Computed values

At the r2SCAN level, K2LiAlP2 (Ibam) shows a bulk over shear modulus of 1.49, a longitudinal sound speed of 5.32 km/s, a transverse sound speed of 3.17 km/s, a mean sound speed of 3.51 km/s, a Debye temperature of 367 K and a minimum lattice thermal conductivity of 0.80 W/(m K).

At the r2SCAN level, Sr2CeTa2N6 (I4/mmm) shows a bulk over shear modulus of 1.95, a longitudinal sound speed of 5.81 km/s, a transverse sound speed of 3.21 km/s, a mean sound speed of 3.57 km/s, a Debye temperature of 432 K and a minimum lattice thermal conductivity of 1.1 W/(m K).

According to r2SCAN, Pt2SnSb (P-6m2) (remark: metallic, and in good metals electrons carry most of the heat) has a bulk over shear modulus of 3.29, a longitudinal sound speed of 3.98 km/s, a transverse sound speed of 1.85 km/s, a mean sound speed of 2.08 km/s, a Debye temperature of 227 K and a minimum lattice thermal conductivity of 0.57 W/(m K).

At the r2SCAN level, WRh3Ga2 (P4/mmm) (remark: metallic, and in good metals electrons carry most of the heat) shows a bulk over shear modulus of 2.39, a longitudinal sound speed of 5.50 km/s, a transverse sound speed of 2.85 km/s, a mean sound speed of 3.19 km/s, a Debye temperature of 395 K and a minimum lattice thermal conductivity of 1.1 W/(m K).